Simulation summary

crystal	space group	case	functional	remark	result
rhombohedral yttrium indium sulfide (YInS2)	R3m, rhombohedral	n-type carriers	r²SCAN+SOC	The undoped crystal's own electrons and holes change the coefficient by 10 μV/K or more up to 10¹⁸ per cm³ at 900 K, and the second set's often at heavier doping and lower temperature too. Those values hang on the gap, and on giving electrons and holes the same relaxation time. r2SCAN usually makes a gap too narrow. HSE06 gives these bands a gap of 1.46 eV	peak thermoelectric power factor per relaxation time at 300 K for a thermopower magnitude of 100 μV/K or more 20 ×10¹⁰ W/(m K² s)
C10H14B2CdCl4N2O4	P-1	electrons	r²SCAN+SOC	The electrons are so heavy that they may hop rather than move in bands, which the calculation assumes	maximum PF/τ at 300 K 3.2 ×10¹⁰ W/(m K² s); maximum PF/τ at 600 K 3.6 ×10¹⁰ W/(m K² s); maximum PF/τ at 900 K 3.0 ×10¹⁰ W/(m K² s)
rhombohedral ZnYPO	R-3m, rhombohedral	n-type carriers	r²SCAN+SOC	-	maximum PF/τ at 300 K 20 ×10¹⁰ W/(m K² s); maximum PF/τ at 600 K 51 ×10¹⁰ W/(m K² s); maximum PF/τ at 900 K 73 ×10¹⁰ W/(m K² s)
half-Heusler BiNiSc	-	hole carriers	r²SCAN+SOC	The undoped crystal's own electrons and holes change the coefficient by 10 μV/K or more up to 10¹⁸ per cm³ at 300 K, up to 10²⁰ at 600 K and up to 10²⁰ at 900 K, and the second set's often at heavier doping and lower temperature too. Those values, of which some even have their sign reversed, hang on the gap, and on giving electrons and holes the same relaxation time. HSE06 gives these bands a gap of 0.18 eV	maximum PF/τ at 300 K 7.5 ×10¹⁰ W/(m K² s); maximum PF/τ at 600 K 21 ×10¹⁰ W/(m K² s); maximum PF/τ at 900 K 36 ×10¹⁰ W/(m K² s)
rhombohedral sodium copper telluride (NaCu3Te2)	R-3m, rhombohedral	hole carriers	r²SCAN+SOC	The undoped crystal's own electrons and holes change the coefficient by 10 μV/K or more up to 10¹⁸ per cm³ at 600 K and up to 10¹⁹ at 900 K, and the second set's often at heavier doping and lower temperature too. Those values, of which some even have their sign reversed, hang on the gap, and on giving electrons and holes the same relaxation time. r2SCAN usually makes a gap too narrow. HSE06 gives these bands a gap of 0.79 eV	peak thermoelectric power factor per relaxation time at 300 K for a thermopower magnitude of 100 μV/K or more 3.5 ×10¹⁰ W/(m K² s)
rock-salt YSb	Fm-3m, cubic	n-type carriers	r²SCAN+SOC	The undoped crystal's own electrons and holes change the coefficient by 10 μV/K or more up to 10²⁰ per cm³ at 300 K, up to 10²¹ at 600 K and up to 10²¹ at 900 K, and the second set's often at heavier doping and lower temperature too. Those values hang on the overlap, and on giving electrons and holes the same relaxation time. r2SCAN can close a real gap. HSE06 gives these bands no gap	maximum PF/τ at 300 K 1.5 ×10¹⁰ W/(m K² s); maximum PF/τ at 600 K 6.0 ×10¹⁰ W/(m K² s); maximum PF/τ at 900 K 13 ×10¹⁰ W/(m K² s)
RuBr3	Pmmn	electrons	HSE06+SOC	-	maximum PF/τ at 300 K 13 ×10¹⁰ W/(m K² s); maximum PF/τ at 600 K 24 ×10¹⁰ W/(m K² s); maximum PF/τ at 900 K 30 ×10¹⁰ W/(m K² s)
orthorhombic indium telluride (In2Te3)	Imm2, orthorhombic	n-type carriers	r²SCAN+SOC	The undoped crystal's own electrons and holes change the coefficient by 10 μV/K or more up to 10¹⁹ per cm³ at 900 K, and the second set's often at heavier doping and lower temperature too. Those values hang on the gap, and on giving electrons and holes the same relaxation time. r2SCAN usually makes a gap too narrow. HSE06 gives these bands a gap of 0.86 eV	peak thermoelectric power factor per relaxation time at 300 K for a thermopower magnitude of 100 μV/K or more 10 ×10¹⁰ W/(m K² s)
tetragonal copper tungsten selenide (Cu2WSe4)	P-42m, tetragonal	hole carriers	r²SCAN+SOC	The undoped crystal's own electrons and holes change the coefficient by 10 μV/K or more up to 10¹⁸ per cm³ at 900 K, and the second set's often at heavier doping and lower temperature too. Those values hang on the gap, and on giving electrons and holes the same relaxation time. r2SCAN usually makes a gap too narrow. HSE06 gives these bands a gap of 1.59 eV	maximum PF/τ at 300 K 15 ×10¹⁰ W/(m K² s); maximum PF/τ at 600 K 39 ×10¹⁰ W/(m K² s); maximum PF/τ at 900 K 56 ×10¹⁰ W/(m K² s)
orthorhombic silver sulfide (Ag2S)	Cmcm, orthorhombic	n-type carriers	r²SCAN+SOC	-	maximum PF/τ at 300 K 9.9 ×10¹⁰ W/(m K² s); maximum PF/τ at 600 K 35 ×10¹⁰ W/(m K² s); maximum PF/τ at 900 K 68 ×10¹⁰ W/(m K² s)
CaLaNS	R3m	holes	r²SCAN+SOC	-	maximum PF/τ at 300 K 28 ×10¹⁰ W/(m K² s); maximum PF/τ at 600 K 43 ×10¹⁰ W/(m K² s); maximum PF/τ at 900 K 47 ×10¹⁰ W/(m K² s)
BiAgCs2Cl6 double perovskite	Fm-3m, cubic	n-type carriers	r²SCAN+SOC	-	maximum PF/τ at 300 K 14 ×10¹⁰ W/(m K² s); maximum PF/τ at 600 K 25 ×10¹⁰ W/(m K² s); maximum PF/τ at 900 K 27 ×10¹⁰ W/(m K² s)